Computed values

DFT-PBEsol predicts that V2MoO8 [Cmm2] (+2% uniaxial strain along [100]) (remark: doubtful) has a ⟨ε∞⟩ of 6.610 and an isotropically averaged refractive index n(λ → ∞) of 2.571. r2SCAN with spin–orbit coupling gives Ni2RhGe [P4/mmm] a μ₀M_spin of 0.23 T. GFN1-xTB (tight binding) gives ordered Ga0.75Al0.25P0.75Sb0.25 [#38] a bulk modulus of 68 GPa. LDA (VWN) gives ordered CaS0.75Se0.25 [#123] (at 0.5 GPa) a calculated band gap Eg of 2.02 eV. DFT (r2SCAN) predicts that Mg1 Nb1 O6 Ta1 [#163] has a formation energy from the elements of -2.97 eV per atom. DFT (r2SCAN) predicts that ordered Rb0.75Li0.25Pb [#63] has an average volume of rubidium atoms by Bader partitioning of 33.7 Å^3, an average volume of lithium atoms by Bader partitioning of 4.6 Å^3 and an average volume of lead atoms by Bader partitioning of 52.8 Å^3. DFT (r2SCAN) predicts that Au3 Nb2 Pd4 [#12] has a CIELAB lightness L* of 78, a colour parameter a* of 1, a CIELAB b* of -1 and a chroma (C*ab) of 1. r2SCAN+rVV10 gives potassium dithiomolybdate [#15] a K RMS displacement per axis at 0 K of 0.064 Å, a Mo RMS displacement per axis at 0 K of 0.042 Å, an O RMS displacement per axis at 0 K of 0.070 Å and a S RMS displacement per axis at 0 K of 0.063 Å. DFT (r2SCAN) predicts that Al8 Cu4 Dy1 [#139] has a modulus of elasticity in shear of 74 GPa and a Young modulus of 184 GPa. r2SCAN shifted to the HSE06 gap with spin–orbit coupling predicts that Ac1 Ca2 Pa1 Sb4 [#10] has a calculated absorption onset relative to the band gap of 0.11 eV, a photon energy at which the direct absorption coefficient reaches 10 μm⁻¹ of 1.06 eV, an α_dir(589 nm) of 38 per μm and a theoretical maximum power conversion efficiency of a 0.5 μm thick solar cell from direct absorption of 7.1 %. DFT (r2SCAN) gives B2 Cr1 W1 [#109] a 11 component of the elastic stiffness tensor in Voigt notation of 509 GPa, a 12 component of the elastic stiffness tensor in Voigt notation of 145 GPa, a 13 component of the elastic stiffness tensor in Voigt notation of 181 GPa, a 33 component of the elastic stiffness tensor in Voigt notation of 542 GPa, a 44 component of the elastic stiffness tensor in Voigt notation of 229 GPa and a 66 component of the elastic stiffness tensor in Voigt notation of 265 GPa. DFT (r2SCAN) gives Cr1 Rb1 Te2 [#15] a total magnetic moment per atom of 0.00 μB per atom. r2SCAN+rVV10 predicts that C22H13F [#4] has an E_hull of 170 meV/atom, an E_coh of 5.61 eV per atom and a density of 1.48 g cm⁻³. r2SCAN with spin–orbit coupling gives Al2 Co2 Fe1 Ir1 Mn2 [#115] an orbital contribution to the Fe magnetic moment with spins oriented along the c axis of 0.057 μB and a μ_orb of Fe (spins ∥ a) of 0.042 μB. DFT (r2SCAN) gives La2 Pt2 Sc1 [#127] a total spin moment (SOC included) of 0.00 μB per formula unit. DFT (r2SCAN) predicts that Mg1 Ni1 Zn4 [#51] has a formation energy from the elements of -0.12 eV per atom.